* Ir3PaB2 (C2/m, no. 12): r2SCAN magnetic moment 0.00 μB per formula unit
* MnCoPt6Ni (Fmm2): PBEsol (remark: another spin order may be lower) magnetic moment 7.12 μB per formula unit
* InIr3CoFe3 (Pmmm, no. 47): PBEsol (remark: another spin order may be lower) magnetic moment 12.47 μB per formula unit
* Cu14PdMn (Amm2, no. 38): r2SCAN magnetic moment 0.00 μB per formula unit
* Fe2Sr2O5 (Pmc21, no. 26): r2SCAN magnetic moment 0.00 μB per formula unit
* SnKAs (Pmn21, no. 31): r2SCAN magnetic moment 0.00 μB per formula unit
* CuAu2Fe (P4/mmm, no. 123): r2SCAN+rVV10 (remark: another spin order may be lower) magnetic moment 3.18 μB per formula unit
* Ni4CoCa (P6/mmm, no. 191): r2SCAN magnetic moment 3.86 μB per formula unit
* Cu2SrO3 (Cmmm, no. 65): r2SCAN+U magnetic moment 0.00 μB per formula unit
* CsVH3 (P63/mmc): r2SCAN+rVV10 magnetic moment 0.00 μB per formula unit
* NbSi2N4 (P-3m1, no. 164): r2SCAN+rVV10 magnetic moment 0.00 μB per formula unit
* 2H-AgNiO2 (P63/mmc): r2SCAN magnetic moment 1.0 μB per formula unit
* Heusler MnNi2Ge (Fm-3m, no. 225): MS2 magnetic moment 4.17 μB per formula unit
* Pd4Co3Fe8Mn (P4mm, no. 99): TM (remark: another spin order may be lower) magnetic moment 29.13 μB per formula unit
* Zn4BaSe5 (P-4m2, no. 115): r2SCAN+rVV10 magnetic moment 0.00 μB per formula unit
* PbFeO4 (P2/c): r2SCAN+U magnetic moment 0.00 μB per formula unit
* Ni2NpGe2 (P4/mmm, no. 123): PBEsol+SOC magnetic moment 0.04 μB per formula unit
* RbTl4Br5 (P4/mmm): r2SCAN+rVV10 magnetic moment 0.00 μB per formula unit
* V9Sc7O24 (P1, no. 1): r2SCAN+U (remark: the magnetic order is undecided) magnetic moment 18.0 μB per formula unit
* Sr4NaSiS4 (I-4, no. 82): r2SCAN magnetic moment 0.00 μB per formula unit
* cubic double perovskite strontium chromium rhenium oxide: PBEsol (remark: doubtful) magnetic moment 1.0 μB per formula unit
* Ti5Si3O (P63/mcm, no. 193): r2SCAN magnetic moment 0.00 μB per formula unit
* CrMgLi2F7 (Ima2, no. 46): r2SCAN (remark: another spin order may be lower) magnetic moment 3.00 μB per formula unit
* Gd2KH2S2 (I4/mmm, no. 139): r2SCAN (remark: the magnetic order is undecided) magnetic moment 0.00 μB per formula unit
* W6HgO18 (Pmc21, no. 26): HSE06 magnetic moment 0.00 μB per formula unit
* CuRb3O2F2 (Immm, no. 71): HSEsol magnetic moment 0.00 μB per formula unit
* IrAg2Co3 (P2/m): r2SCAN (remark: another spin order may be lower) magnetic moment 6.86 μB per formula unit
* V5C2 (C2/c, no. 15): r2SCAN magnetic moment 0.00 μB per formula unit
* OsSbSe (P21/c, no. 14): r2SCAN magnetic moment 0.00 μB per formula unit
* SnTe2 (tin ditelluride) (P-3m1, no. 164): optB86b-vdW magnetic moment 0.00 μB per formula unit
* Ba3V3C2O12 (P-62m): r2SCAN (remark: another spin order may be lower) magnetic moment 5.0 μB per formula unit
* Mn3Ba2As4 (Amm2, no. 38): r2SCAN magnetic moment 0.00 μB per formula unit